SevenNet-0 (machine-learned potential) gives In2BAl3N6 (Cm) a cell volume of 274.8 Å³ and a number of formula units Z of 2.
MACE-MPA-0 (machine-learned potential) predicts that Mg3Sn3Se2Te4 (C2/m, monoclinic) has a cell volume (24 atoms) of 679.3 Å³.
r2SCAN gives V4Pd4AgAu3 (C2) (remark: doubtful) a cell volume of 368.9 Å³, a number of atoms in the cell of 24 and a volume per atom of 15.37 Å³.
PBEsol predicts that MnP-type NiSi (Pnma) has a cell volume of 94.40 Å³ and a number of atoms in the cell of 8.
PET-OMAD-S (machine-learned potential) gives CsGeI2Br (Pmmm, orthorhombic) a cell volume (Z = 1) of 186.3 Å³.
SevenNet-l3i5 (machine-learned potential) gives ZrO2 (Pbcn, orthorhombic) a cell volume (36 atoms) of 476.9 Å³.
r²SCAN+rVV10 gives NaGe3SbTe5 (R3m) a cell volume (hexagonal axes, Z = 3) of 853.5 Å³.
PBEsol gives VMoN2 (P-6m2) a cell volume (8 atoms) of 73.03 Å³.
r2SCAN gives BeZn3Hg2S5Se (Cm, monoclinic) a cell volume of 505.3 Å³ and a number of formula units Z of 2.
r²SCAN+rVV10 predicts that Y4SnTe2S (Imma, orthorhombic) has a cell volume of 873.3 Å³ and a number of formula units Z of 4.
PBEsol gives FePdMn2N (P4/mmm, tetragonal) a cell volume of 55.91 Å³, a number of formula units Z of 1 and a volume per atom of 11.18 Å³.
rev-vdW-DF2 gives SbGaSe2Te (Pm, monoclinic) a cell volume of 282.2 Å³ and a number of atoms in the cell of 10.
LDA+U gives Ti4Co3IrAs4 (P-43m, cubic) a cell volume of 171.7 Å³ and a number of formula units Z of 1.
rVV10 gives Pt2PdSe6 (P-31m, trigonal) a cell volume of 193.5 Å³ and a number of formula units Z of 1.
PET-OMAD-S (machine-learned potential) gives InSbPAs (Pmm2) a cell volume (Z = 1) of 88.88 Å³.
PET-OMAD-S (machine-learned potential) gives Ca2Ga3Si (Cm, monoclinic) a cell volume of 240.4 Å³, a number of atoms in the cell of 12 and a volume per atom of 20.04 Å³.
HISS predicts that Sc2S (P4/nmm, tetragonal) has a cell volume of 121.1 Å³ and a number of formula units Z of 2.
r2SCAN gives FePd2 (I4_1/amd, tetragonal) a cell volume of 340.3 Å³, a number of atoms in the cell of 24 and a volume per atom of 14.18 Å³.
GFN1-xTB (tight binding) predicts that CSi9 (Cm, monoclinic) has a cell volume of 387.3 Å³ and a number of atoms in the cell of 20.
r2SCAN predicts that ordered W0.5Mo0.5O3 (R3m, rhombohedral) has a cell volume (hexagonal axes) of 337.9 Å³, a number of atoms in the cell of 24 and a volume per atom of 14.08 Å³.
rev-vdW-DF2 predicts that ZrTiS4 (P2/m, monoclinic) has a cell volume of 123.4 Å³ and a number of formula units Z of 1.
r²SCAN+rVV10 gives hexagonal RbMnCl3 (P6_3/mmc, hexagonal) a cell volume (30 atoms) of 759.3 Å³.
PET-OMAD-S (machine-learned potential) predicts that Al5PSb4 (R3m, rhombohedral) has a cell volume (hexagonal axes) of 816.9 Å³ and a number of formula units Z of 3.
PBEsol predicts that hafnon (HfSiO4) has a cell volume of 256.6 Å³, a number of formula units Z of 4 and a volume per atom of 10.69 Å³.